| compound | symmetry | method | remark | formation energy [eV/atom] | expt. |
|---|---|---|---|---|---|
| Sc6PtSe2 | P-62m | DFT (LDA) | doubtful: it includes the strain energy of another functional's geometry | -1.07 | - |
| SrCaWO$_{5}$ | P2$_{1}$2$_{1}$2$_{1}$ | DFT-r2SCAN | - | -2.98 | - |
| K2ZrSi3O9 | P63/m | r²SCAN+rVV10 | - | -3.10 | formation enthalpy -4569.9 kJ/mol, or -3.1576 eV/atom (wadeite, 298 K, drop-solution calorimetry) |
| KZnAuSe$_{2}$ | Cmme | r²SCAN+D3(BJ) | - | -0.80 | - |